Task: estimate the MGGAC result for K3NaS2 (P-4m2).
Answer: electron effective mass 0.39 m_e

Q: What does r2SCAN meta-GGA give for UAsSe (P4/nmm)?
A: The formation energy per atom is -1.34 eV per atom.

Task: estimate the r2SCAN+rVV10 with HSE06 band edges result for the cubic FeSi(100)/cubic Mg3NF3(100) heterointerface.
Answer: VBO (FeSi − Mg3NF3) 2.48 eV and CBO (FeSi − Mg3NF3) -1.55 eV

Q: What does DFT (PBEsol) give for GeCu2O4 (C2/c, no. 15) (remark: doubtful: it relaxed to a cell whose proportions differ from the given one's by over 8%)?
A: The calculated largest energy gap near the Fermi level is 0.279 eV and the calculated HOMO-LUMO gap is 0.000 eV.

Q: What does r2SCAN meta-GGA give for Cd3Be3SSe5 (Cm, no. 8)?
A: The average volume per atom is 22.1 Å3/atom.

Task: estimate the HSE06 hybrid DFT result for NaCoNbSe3 (P21/m, no. 11).
Answer: calculated direct gap E_g^dir 1.12 eV

Task: estimate the r2SCAN+rVV10 shifted to the HSE06 gap result for Rb2Hg3Se4 (Ibam, no. 72).
Answer: long-wavelength refractive index 2.44, clamped-ion dielectric permittivity ε(∞) 5.97, refractive index at a wavelength of 589 nm 2.69, Δn (long-wavelength limit) 0.196, birefringence value (Δn) at λ = 589 nm 0.233 and E_onset (direct absorption, α = 1/μm) 2.37 eV

Task: estimate the r2SCAN+rVV10 with HSE06 band edges result for hexagonal Ru(0001) on orthorhombic PbO(100) (remark: this method failed a lab check: a barrier's change between two metals on one substrate).
Answer: φ_Bn 0.654 eV and φ_Bp 2.25 eV

Q: What does DFT (PBEsol) give for PbSn (R-3m, no. 166) (uniaxial [1-100] strain of -3%)?
A: The N(E) within ~0.2 eV of E_F is 0.188 states/eV per atom, the ΔE vs. the undeformed cell is 4.001 meV atom⁻¹ and the stress along the uniaxial loading direction (positive for tension) is -1.130 GPa.

Task: estimate the r2SCAN+rVV10 shifted to the HSE06 gap result for Ba2CaSnS4 (P2/m, no. 10).
Answer: long-wavelength refractive index 2.46, clamped-ion dielectric permittivity ε(∞) 6.07, refractive index at a wavelength of 589 nm 2.66, Δn (long-wavelength limit) 0.043, birefringence value (Δn) at λ = 589 nm 0.044 and E_onset (direct absorption, α = 1/μm) 2.71 eV

Q: What does r2SCAN meta-GGA give for Ir5CuAl4 (P4/mmm, no. 123)?
A: The unit cell dimension a is 2.987 Å, the lattice parameter c is 14.94 Å, the crystallographic density D_x is 14.12 g/cm³, the average distance from each atom to its closest neighbor is 2.557 Å, the minimum first-shell distance around Cu is 2.602 Å and the distance from Cu to its farthest first-shell neighbor is 2.987 Å.

Task: estimate the r2SCAN+rVV10 result for amorphous Si–Ba–B–O (19.9 at.% Si, 11.5 at.% Ba, 6.9 at.% B and 61.7 at.% O) (remark: a learned potential made the glass).
Answer: high-frequency dielectric constant 2.56 and ε_s 7.71